First-principles data

LDA run on In2BiSb (space group P-4m2, No. 115) finished: InSb–InBi mixing energy (F-43m endmembers as reference) = 4.808 meV/atom